First-principles data

LiUTe2 [R-3m] | HSE06 hybrid DFT | formation energy -1.3 eV/atom